Crystal & Symmetry & Case & Functional & Mean surface energy γ [J m⁻²] & Isotropic part of the mean tensile surface stress [N/m] \\
\hline
Ca$_{2}$Ni$_{7}$(10$\bar{1}$1) & R$\bar{3}$m & outermost layer Ni, subsurface Ca, Ni and Ca and, on the other side, outermost layer Ca, subsurface Ni, Ca and Ni & r2SCAN meta-GGA & 1.55 & 1.9 \\
Ca2Pd2Ga & C2/c & (001) surface, ending in Ga over Ca and, on the other side, ending in Ca over 2 Pd & r2SCAN meta-GGA & 1.10 & 1.1 \\
trigonal C$_{5}$V$_{6}$(10$\bar{1}$0) & - & outermost layer V$_{4}$C$_{4}$, subsurface 2 V and, on the other side, outermost layer V$_{2}$C$_{5}$, subsurface 4 V & r2SCAN meta-GGA & 3.34 & 1.0 \\
Pd$_{2}$Si$_{2}$Y(001) & I4/mmm & outermost layer a half layer of Si, subsurface Y and, on the other side, outermost layer a half layer of Si, subsurface 2 Pd & r2SCAN meta-GGA & 1.62 & 1.3 \\
As$_{3}$Mn$_{4}$(100) & C2/m & outermost layer a half layer of Mn, subsurface As and, on the other side, outermost layer a half layer of Mn, subsurface Mn and As & r2SCAN meta-GGA & 1.19 & -0.2 \\
orthorhombic Co$_{2}$P(001) & - & outermost layer Co, subsurface P & r2SCAN meta-GGA & 2.00 & 1.8 \\
GaRhZr(11$\bar{2}$1) & P$\bar{6}$2m & outermost layer Rh, subsurface Ga and, on the other side, outermost layer 2 Rh, subsurface 2 Zr & r2SCAN meta-GGA & 1.68 & 1.7 \\
chalcopyrite CdSb$_{2}$Sn(001) & - & outermost layer 2 Sb, subsurface CdSn and, on the other side, outermost layer CdSn, subsurface 2 Sb & r2SCAN+rVV10 & 0.63 & 0.6 \\
ordered W$_{0.5}$Mo$_{2.5}$Al(101) & P$\bar{4}$m2 & outermost layer 2 Al, subsurface WMo and, on the other side, outermost layer 2 Mo, subsurface 2 Mo and WMo & r2SCAN meta-GGA & 3.06 & 3.7 \\
CaGePRu$_{2}$(103) & I4mm & outermost layer Ru, subsurface P and, on the other side, outermost layer Ru, subsurface Ge & r2SCAN meta-GGA & 1.35 & 1.0 \\
Hf2Pd2InBi & I-42d & (001) surface, ending in 2 Pd over Hf2InBi and, on the other side, ending in Hf2InBi over 2 Pd & r2SCAN meta-GGA & 1.70 & 1.9 \\
BaPdSb & P-6m2 & (10-10) surface, ending in Pd over Sb and, on the other side, ending in Ba over Sb & r2SCAN+rVV10 & 1.02 & -0.2 \\
C$_{3}$NTa$_{4}$(210) & Pm$\bar{3}$m & outermost layer Ta$_{2}$C$_{2}$, subsurface Ta$_{2}$CN and, on the other side, outermost layer Ta$_{2}$CN, subsurface Ta$_{2}$C$_{2}$ & r2SCAN meta-GGA & 2.34 & 1.9 \\
Cu$_{2}$GeHgSTe$_{3}$(110) & Cm & outermost layer a half layer of Hg, subsurface Te & r2SCAN+rVV10 & 0.48 & 0.2 \\
Zr6ZnSn & Pm-3 & (110) surface, ending in half a plane of Zr over ZnSn and, on the other side, ending in half a plane of Zr over 2 Zr and 2 Zr & r2SCAN meta-GGA & 1.80 & 1.2 \\
Al$_{10}$V(110) & Fd$\bar{3}$m & outermost layer 2 Al, subsurface 2 Al (out of 5 Al) and VAl$_{5}$ and, on the other side, outermost layer 3 Al (out of 5 Al), subsurface VAl & r2SCAN meta-GGA & 1.27 & 2.0 \\